DFT results

When MgInGaO4 (Imma) is calculated with SevenNet-l3i5 (machine-learned potential), the volume of the conventional unit cell (Z = 4) is 337.1 Å³.

We ran bond-order (force field) on CdZnTe2 (Pmn21) and found that its volume of the unit cell is 244.3 Å³, its number of formula units Z is 2 and its volume per atom is 30.53 Å³.

We ran r2SCAN+rVV10 on zinc-blende CuCl (F-43m) and found that its volume of the unit cell (8 atoms) is 151.5 Å³ and its volume per atom is 18.93 Å³.

We ran optB88-vdW on D022 HfAl3 (I4/mmm) and found that its unit cell volume (8 atoms) is 139.5 Å³ and its volume per atom is 17.44 Å³.